r2SCAN+rVV10 with HSE06 band edges gives Cd vacancy in Cd3Se2S (Cc) (site 4a at 0.02 0.42 0.01) an E_ZPL (electron capture, initial charge -1) of 0.65 eV, a Franck–Condon relaxation energy on electron trapping by the -1 charge state of 0.41 eV, an average phonon energy for electron capture in charge state -1 of 14 meV, a lower-bound estimate of the Huang–Rhys parameter S for electron trapping in charge state -1 of 29.1 and a classical electron capture barrier for charge state -1 of 0.04 eV.
r2SCAN with HSE06 band edges predicts that Li(Be) in BeNa₂SiO₄ (P2₁/c) (remark: further charges may be stable) has an E_ZPL (electron capture, initial charge 0) of 4.42 eV, a Franck–Condon relaxation energy on electron trapping by the 0 charge state of 1.43 eV, an average phonon energy for electron capture in charge state 0 of 75 meV, a lower-bound estimate of the Huang–Rhys parameter S for electron trapping in charge state 0 of 19.0, a classical electron capture barrier for charge state 0 of 1.56 eV and a luminescence peak if a centre of charge 0 captures an electron radiatively of 2.99 eV.
r2SCAN with HSE06 band edges predicts that S on N's site in Al2(CN2)3 (R-3c) has a ZPL energy for hole capture by the -1 charge state of 2.49 eV, a dFC (hole capture, initial charge state -1) of 1.44 eV, a mean phonon energy of the q → q + 1 hole-capture transition with q = -1 of 51 meV, a lower-bound Huang-Rhys factor for capture of a hole by the defect with charge -1 of 28.3, a crossing-point barrier for nonradiative multiphonon hole capture by the center in charge state -1 of 0.19 eV and an emission peak energy for radiative hole capture in charge state -1 of 1.05 eV.
r2SCAN with HSE06 band edges predicts that I vacancy in Pb(OH)I (Pnma) has a ZPL energy for hole capture by the 0 charge state of 2.81 eV, a dFC (hole capture, initial charge state 0) of 1.31 eV, a mean phonon energy of the q → q + 1 hole-capture transition with q = 0 of 21 meV, a crossing-point barrier for nonradiative multiphonon hole capture by the center in charge state 0 of 0.43 eV, an emission peak energy for radiative hole capture in charge state 0 of 1.50 eV and a PL FWHM (300 K, hole capture, initial charge 0) of 0.63 eV.
r2SCAN with HSE06 band edges gives N(O) in Zr₃Y₄O₁₂ (P-1) (lattice site 2i, frac. coords [0.17, 0.43, 0.57]) an E_ZPL (electron capture, initial charge 0) of 3.78 eV, a Franck–Condon relaxation energy on electron trapping by the 0 charge state of 1.30 eV, an average phonon energy for electron capture in charge state 0 of 54 meV, a lower-bound estimate of the Huang–Rhys parameter S for electron trapping in charge state 0 of 24.1 and a luminescence peak if a centre of charge 0 captures an electron radiatively of 2.48 eV.
r2SCAN with HSE06 band edges predicts that O vacancy in Ca2MgO3 (P-3m1) (site 2d at 1/3 2/3 0.85) (remark: further charges may be stable) has an E_ZPL (electron capture, initial charge +2) of 3.21 eV, a Franck–Condon relaxation energy on electron trapping by the +2 charge state of 0.95 eV, an average phonon energy for electron capture in charge state +2 of 57 meV, a lower-bound estimate of the Huang–Rhys parameter S for electron trapping in charge state +2 of 16.6, a classical electron capture barrier for charge state +2 of 1.34 eV and a luminescence peak if a centre of charge +2 captures an electron radiatively of 2.26 eV.
r2SCAN with HSE06 band edges predicts that Si on N's site in wurtzite GaN (P63mc) has a ZPL energy for hole capture by the -1 charge state of 1.82 eV and a mean phonon energy of the q → q + 1 hole-capture transition with q = -1 of 61 meV.
r2SCAN with HSE06 band edges gives v(O) in VCaAsO₆ (P-31c) (remark: further charges may be stable; By its imaginary polar vibration the perfect crystal would distort at 0 K, and these numbers are for the undistorted form) a ZPL energy for hole capture by the +1 charge state of 2.11 eV, a dFC (hole capture, initial charge state +1) of 0.68 eV, a mean phonon energy of the q → q + 1 hole-capture transition with q = +1 of 75 meV, a lower-bound Huang-Rhys factor for capture of a hole by the defect with charge +1 of 9.1, a crossing-point barrier for nonradiative multiphonon hole capture by the center in charge state +1 of 0.74 eV and an emission peak energy for radiative hole capture in charge state +1 of 1.43 eV.
r2SCAN with HSE06 band edges predicts that F(O) in PbNaB₅O₉ (P2₁/c) (4e (0.33, 0.65, 0.07)) (remark: further charges may be stable) has a ZPL energy for hole capture by the 0 charge state of 4.42 eV, a dFC (hole capture, initial charge state 0) of 0.96 eV, a mean phonon energy of the q → q + 1 hole-capture transition with q = 0 of 79 meV, a crossing-point barrier for nonradiative multiphonon hole capture by the center in charge state 0 of 3.09 eV, an emission peak energy for radiative hole capture in charge state 0 of 3.45 eV and a PL FWHM (300 K, hole capture, initial charge 0) of 0.68 eV.
r2SCAN with HSE06 band edges predicts that Taᵢ in GeTa₂O₆ (Cc) (remark: further charges may be stable) has a ZPL energy for hole capture by the +3 charge state of 1.90 eV, a dFC (hole capture, initial charge state +3) of 1.00 eV, a mean phonon energy of the q → q + 1 hole-capture transition with q = +3 of 61 meV, an emission peak energy for radiative hole capture in charge state +3 of 0.89 eV and a PL FWHM (300 K, hole capture, initial charge +3) of 0.64 eV.
HSE06 gives N(O) in Nb₂MgO₆ (Pbcn) (8d: 0.24, 0.38, 0.42) (remark: further charges may be stable) an E_ZPL (electron capture, initial charge 0) of 3.23 eV, a Franck–Condon relaxation energy on electron trapping by the 0 charge state of 1.14 eV, an average phonon energy for electron capture in charge state 0 of 61 meV, a lower-bound estimate of the Huang–Rhys parameter S for electron trapping in charge state 0 of 18.8, a classical electron capture barrier for charge state 0 of 0.96 eV and a luminescence peak if a centre of charge 0 captures an electron radiatively of 2.09 eV.
r2SCAN with HSE06 band edges predicts that V(Y) in pyrochlore Y₂Ge₂O₇ has an E_ZPL (electron capture, initial charge -2) of 3.44 eV, a Franck–Condon relaxation energy on electron trapping by the -2 charge state of 1.29 eV, an average phonon energy for electron capture in charge state -2 of 57 meV, a lower-bound estimate of the Huang–Rhys parameter S for electron trapping in charge state -2 of 22.5, a classical electron capture barrier for charge state -2 of 0.90 eV and a luminescence peak if a centre of charge -2 captures an electron radiatively of 2.16 eV.
r2SCAN with HSE06 band edges gives interstitial H in diamond cubic Si (Fd-3m) (remark: further charges may be stable) a ZPL energy for hole capture by the -1 charge state of 0.81 eV and a dFC (hole capture, initial charge state -1) of 0.43 eV.
DD-RSH-CAM predicts that V(O) in hexagonal La₂O₃ (Wyckoff 2d, x = 1/3, y = 2/3, z = 0.65) (remark: further charges may be stable) has a ZPL energy for hole capture by the +1 charge state of 4.54 eV, a dFC (hole capture, initial charge state +1) of 1.24 eV, a mean phonon energy of the q → q + 1 hole-capture transition with q = +1 of 39 meV, a lower-bound Huang-Rhys factor for capture of a hole by the defect with charge +1 of 32.1, a crossing-point barrier for nonradiative multiphonon hole capture by the center in charge state +1 of 2.19 eV and an emission peak energy for radiative hole capture in charge state +1 of 3.30 eV.
r2SCAN with HSE06 band edges predicts that Mg(Sc) in zircon-type ScPO₄ (I4₁/amd) (remark: further charges may be stable) has an E_ZPL (electron capture, initial charge 0) of 5.68 eV, a Franck–Condon relaxation energy on electron trapping by the 0 charge state of 1.11 eV, an average phonon energy for electron capture in charge state 0 of 78 meV, a lower-bound estimate of the Huang–Rhys parameter S for electron trapping in charge state 0 of 14.3, a classical electron capture barrier for charge state 0 of 4.69 eV and a luminescence peak if a centre of charge 0 captures an electron radiatively of 4.57 eV.
HSE06 gives Ag(Hf) in HfO₂ (Pca2₁) an E_ZPL (electron capture, initial charge -2) of 3.23 eV, a Franck–Condon relaxation energy on electron trapping by the -2 charge state of 1.08 eV, an average phonon energy for electron capture in charge state -2 of 66 meV, a lower-bound estimate of the Huang–Rhys parameter S for electron trapping in charge state -2 of 16.2, a classical electron capture barrier for charge state -2 of 1.08 eV and a luminescence peak if a centre of charge -2 captures an electron radiatively of 2.15 eV.